{"formula": "chalcopyrite BeSnAs2", "sg": "I-42d", "case": "temperature: 300, doping: 20", "xc": "a constant relaxation time in r²SCAN with spin-orbit coupling", "CRTA Seebeck coefficient α at an n-type carrier density of 10²⁰ cm⁻³ and 300 K [μV K⁻¹]": -94, "S (p-type, 10²⁰ cm⁻³, 300 K, constant τ) [μV K⁻¹]": 96}